Computed values

compound; symmetry; theory; result
K₂MoH₇; C2/c, #15; r2SCAN; "electron mass parallel to the c-axis 0.55 m_0; electron mass parallel to the b-axis 28 m_0"
CuSeO4; Pnma; r2SCAN; "electron mass parallel to the b-axis 9.4 m_0; electron mass parallel to the c-axis 11 m_0; effective electron mass in the a direction 21 m_0"
Sr₃TaAs₃O; Pnma, #62; r2SCAN+rVV10; "effective electron mass in the a direction 0.66 m_0; electron mass parallel to the b-axis 0.72 m_0; electron mass parallel to the c-axis 1.1 m_0"
TlEuPS₄; Pnma, #62; r2SCAN+rVV10; "effective electron mass in the a direction 0.56 m_0; electron mass parallel to the c-axis 0.59 m_0; electron mass parallel to the b-axis 0.86 m_0"